Cu23Au7Tl2 in I4/mmm | r²SCAN | formation enthalpy 0.00 eV/atom
Ir3Zn in P4/mmm, no. 123 | r²SCAN | formation enthalpy -0.08 eV/atom
BaO5Ti2 in Cmcm, no. 63 | r²SCAN | formation enthalpy -3.26 eV/atom
Co2Li5MnO8 in P1, no. 1 | r2SCAN+U | formation enthalpy -1.87 eV/atom
GaAl3N2P2 in P3m1 | TM | formation enthalpy -0.48 eV/atom
Cr3Pt5 in P4/mmm, no. 123 | GGA-PBEsol (remark: doubtful: it relaxed to a cell whose proportions differ from the given one's by over 8%) | formation enthalpy -0.22 eV/atom
Ir5PTi in P4/mmm, no. 123 | GGA-PBEsol | formation enthalpy -0.58 eV/atom
Na2CoAlO4 in R-3m | r²SCAN | formation enthalpy -2.19 eV/atom
AgGa5La in P4/mmm, no. 123 | r²SCAN | formation enthalpy -0.26 eV/atom
CuF9K3Ni2 in C2/m, no. 12 | r2SCAN+U | formation enthalpy -2.58 eV/atom
Cs2F12ScV3 in R-3m, no. 166 | r2SCAN+U | formation enthalpy -3.41 eV/atom
RuScZn5 in P4/mmm, no. 123 | HSE | formation enthalpy -0.14 eV/atom
Ca2GePt2 in C2/c, no. 15 | r²SCAN | formation enthalpy -1.03 eV/atom
Ca2Mg3Pt2Sn in Cm, no. 8 | r²SCAN | formation enthalpy -0.75 eV/atom
Gd2Ni8SiGe in Immm | PET-OMat-S (machine-learned potential) | formation enthalpy -0.52 eV/atom
C2Cs2F3KO6Pb3Po in P3m1, no. 156 | r²SCAN | formation enthalpy -1.84 eV/atom